C$_8$H$_{11}$FeO$_5$ in P2$_1$/m by r2SCAN+rVV10 → magnetic ordering temperature in the mean-field approximation 273 K, Curie–Weiss θ -293 K, bandwidth of the spin-wave dispersion 27 meV, maximum spin-wave velocity 14 km/s
V$_2$Zr in P6$_3$/mmc by r²SCAN → magnetic ordering temperature in the mean-field approximation 441 K, Curie–Weiss θ -173 K, bandwidth of the spin-wave dispersion 361 meV
Ti4CrBi2 in I4/mcm by r²SCAN → magnetic ordering temperature in the mean-field approximation 281 K, Curie–Weiss θ 281 K, bandwidth of the spin-wave dispersion 238 meV
TiFe$_4$Bi$_4$SrO$_{15}$ in Cm by r²SCAN → magnetic ordering temperature in the mean-field approximation 558 K, Curie–Weiss θ -618 K, bandwidth of the spin-wave dispersion 77 meV, maximum spin-wave velocity 19 km/s